Calculated properties

At the vdW-DF3-opt2 level, rhombohedral BaMgPdZn in R3m, rhombohedral shows a density of states within about 0.4 eV of the Fermi energy of 0.564 states/eV per atom.
At the DFT (r2SCAN) level, the (11-20) surface of MnRhGa in P3m1 shows a γ_surf of 1.46 J/m2.
At the hybrid DFT (HSE06) level, rhombohedral RbLi2BiI6 in R-3, rhombohedral shows a computed VBM–CBM gap of 3.68 eV.
According to r2SCAN+rVV10, Cs2Hg3I8 in Cm has an avg. Bader vol. (Cs) of 40.7 Å3, an avg. Bader vol. (Hg) of 27.9 Å3 and an avg. Bader vol. (I) of 49.8 Å3.